{"formula": "AgMgInSe3", "sg": "Cm", "xc": "r2SCAN+rVV10", "cell volume [Å³]": 325.2, "number of atoms in the cell": 12}
{"formula": "Ca2Au5Ge2", "sg": "P4/mmm", "xc": "r²SCAN", "cell volume [Å³]": 182.6, "number of atoms in the cell": 9}
{"formula": "cubic Sr2AlZrO6", "sg": "#225", "xc": "r²SCAN", "cell volume (Z = 4) [Å³]": 499.2, "volume per atom [Å³]": 12.48}
{"formula": "trigonal NaLiPb2F6", "sg": "#143", "xc": "r2SCAN+rVV10", "cell volume (10 atoms) [Å³]": 141.5}
{"formula": "monoclinic YInGa2N4", "sg": "#8", "xc": "PET-OMat-S (machine-learned potential)", "cell volume [Å³]": 196.7, "number of atoms in the cell": 16}
{"formula": "B2 NiTi", "sg": "#221", "xc": "GGA-PBE", "cell volume [Å³]": 27.27, "number of formula units Z": 1}
{"formula": "monoclinic Cd3S2Se", "sg": "#8", "xc": "GGA-PBE", "cell volume [Å³]": 653.5, "number of formula units Z": 4}
{"formula": "rhombohedral Li2ScAlO4", "sg": "#166", "xc": "SevenNet-l3i5 (machine-learned potential)", "cell volume (hexagonal axes, 48 atoms) [Å³]": 543.7}
{"formula": "hexagonal Ag3In", "sg": "#194", "xc": "r2SCAN+rVV10", "cell volume [Å³]": 143.7, "number of formula units Z": 2, "volume per atom [Å³]": 17.97}
{"formula": "hcp Au", "sg": "P63/mmc", "xc": "EAM (force field)", "cell volume [Å³]": 33.94, "number of atoms in the cell": 2, "volume per atom [Å³]": 16.97}
{"formula": "hexagonal PrMgGa", "sg": "#189", "xc": "r²SCAN", "cell volume (9 atoms) [Å³]": 221.8}
{"formula": "monoclinic lead(II) oxide", "sg": "#15", "xc": "HSE06", "cell volume [Å³]": 1432, "number of formula units Z": 32, "volume per atom [Å³]": 22.37}